formula	space group	case	theory	remark	result
Rb2Hg3S4	Ibam, No. 72	Hg vacancy, at (x, y, z) = (0, 0.34, 0.25), Wyckoff 8g	HSE06 hybrid DFT	further charges may be stable	transition level above valence band (+3/+2) 0.10 eV; transition level below conduction band (+3/+2) 2.62 eV; transition level above valence band (+2/0) 1.06 eV; transition level below conduction band (+2/0) 1.66 eV; transition level above valence band (0/-2) 1.51 eV; transition level below conduction band (0/-2) 1.22 eV
La4MgMn3O12	P-1, No. 2	-	HSE06 hybrid DFT	-	sizes of the largest moments within atomic spheres (Mn) 3.25 μB
Mg8GeSi3O16	Cm, No. 8	-	r2SCAN meta-GGA	-	volume 9.8 Å³/atom
Mn4Zn2CN	P-3m1	-	r2SCAN meta-GGA	-	electrons per atom (filled shells, N 2p) 4.4; band centre from the Fermi level (filled shells, N 2p) -5.74 eV
sodium bisulfide	P2_1/m, No. 11	-	DFT-LDA	-	lowest optical phonon at the zone centre (negative if imaginary) 76.41 cm⁻¹
Sc2TeS	R3m, No. 160	-	r2SCAN meta-GGA	-	states at the Fermi level per eV per atom of its element (Sc 3d) 0.21; states at the Fermi level per eV per atom of its element (Te 5s) 0.001; states at the Fermi level per eV per atom of its element (Te 5p) 0.012; states at the Fermi level per eV per atom of its element (S 3p) 0.009
aluminium titanate	Pnnm, No. 58	with the lattice vectors of Al2SiO5	DD-PBE0	-	calculated smallest direct gap 6.933 eV
SrAgSCl	P4/nmm, No. 129	-	r²SCAN+D3(BJ)-ATM	-	lowest optical phonon at the zone centre (negative if imaginary) 45.05 cm⁻¹; mean electronic relative permittivity 5.106; long-wavelength refractive index (mean over directions) 2.260